Calculated properties

CuAlP$_2$Se$_6$ (P$\bar{3}$1c) was studied in r2SCAN+rVV10, where its cell volume equals 445.2 Å³ and its number of formula units Z equals 2. intermetallic Ba$_3$Sr (P$\bar{6}$m2) was studied in SevenNet-0 (machine-learned potential), where its cell volume equals 248.9 Å³ and its number of formula units Z equals 1. Within LDA+U, ZnO (P4/mmm) is found to have a cell volume of 26.94 Å³ and a number of atoms in the cell of 2. Within DFT-PBE, MgCO3 (Pnma) is found to have a cell volume of 199.4 Å³ and a number of atoms in the cell of 20. Within DFT-PBEsol, intermetallic Rh$_2$Cu$_3$Al$_3$ (P$\bar{6}$2m) is found to have a cell volume (Z = 1) of 107.4 Å³. Within r2SCAN+rVV10, rubidium thallium indium chloride (Rb$_2$TlInCl$_4$) (P2/m) is found to have a cell volume of 268.3 Å³, a number of atoms in the cell of 8 and a volume per atom of 33.54 Å³. Sn2Cd2PbSeTe4 (Cmmm) was studied in DFT-PBEsol, where its cell volume equals 1165 Å³ and its number of atoms in the cell equals 40. YAcCl6 (P-3) was studied in r2SCAN+rVV10, where its cell volume equals 413.9 Å³ and its number of formula units Z equals 2.